First-principles data

r2SCAN with HSE06 band edges run on rhombohedral LaGaO3 (space group R-3c), Ga on La's site, in the growth that favours it most finished: formation energy with Fermi level in mid gap = 2.61 eV
r2SCAN+rVV10 with HSE06 band edges run on PtS2 (space group R-3m), O on the S site, in the growth that favours it most finished: formation energy with Fermi level in mid gap = 1.25 eV
r2SCAN with HSE06 band edges run on ZB AsGa, P on the Ga site, in the growth that favours it most finished: formation energy with Fermi level in mid gap = 1.91 eV
r2SCAN with HSE06 band edges run on Al2CS (space group P-4m2), S on C's site, in the growth that favours it most (remark: further charges may be stable; Its formation energy is below zero at every Fermi level, so either the crystal takes up this defect in bulk, or a competing phase that would limit it isn't listed) finished: formation energy with Fermi level in mid gap = -1.63 eV
r2SCAN with HSE06 band edges run on O3ScY (space group Ibca), N on the O site, site 16f at 0.12 0.11 0.16, in the growth that favours it most finished: formation energy with Fermi level in mid gap = 1.76 eV
r2SCAN with HSE06 band edges run on InPS4 (space group I-4), interstitial S, in the growth that favours it most finished: formation energy with Fermi level in mid gap = 1.01 eV
r2SCAN with HSE06 band edges run on L-FMg2N, Mg interstitial, in the growth that favours it most (remark: further charges may be stable) finished: formation energy with Fermi level in mid gap = 3.39 eV
r2SCAN+rVV10 with HSE06 band edges run on BaPdS2 (space group Cmcm), S-site vacancy, in the growth that favours it most (remark: further charges may be stable) finished: formation energy with Fermi level in mid gap = 1.45 eV